First-principles data

K2LiRuH6 (space group P-3m1) / r2SCAN meta-GGA (remark: the crystal is unstable) / energy to give off H2: 0.38 eV per molecule